Ce2W3O12 [#15] / r²SCAN+U / energy above hull 0.0 meV/atom / density 6.69 g/cm³ [measured: density = 6.77 g/cm³ (monoclinic)]